Computed values

| Formula | Space group | Method | Result |
|---|---|---|---|
| ordered GaSe0.5S0.5 | C2/m | HSE06+D3 | unit-cell volume 379.2 Å³; number of atoms in the cell 16; volume per atom 23.70 Å³ |
| CsRbTe | Pnma | r²SCAN | unit cell volume 607.1 Å³; number of atoms in the cell 12 |
| CuAuPtFe | I-4m2 | r²SCAN | unit cell volume (8 atoms) 114.0 Å³ |
| AuTa6C5 | P63/mmc | r²SCAN | conventional cell volume (Z = 2) 295.9 Å³; volume per atom 12.33 Å³ |